ordered NbW$_{2.5}$Mo$_{2.5}$ (C2/m) by r2SCAN -> minimum Mo–Mo interatomic distance 2.73 Å, first-neighbor distance r(W–Mo) 2.73 Å, minimum W–W interatomic distance 2.74 Å, first-neighbor distance r(Nb–Mo) 2.75 Å
HfRhIn (Cmcm) by r2SCAN -> electron occupation of the 5p subshell per indium atom 2.4, normalized first moment of the occupied In 5p projected density of states about E$_F$ -3.50 eV
TiCoSi (Pnma) by vdW-DF3-opt2 -> electronic DOS in a window of about ±0.4 eV centered on the Fermi energy 0.762 states/eV per atom
Ba$_2$Ni$_5$Ge$_4$ (C2/m) by r2SCAN -> G 27 GPa, Young's modulus 72 GPa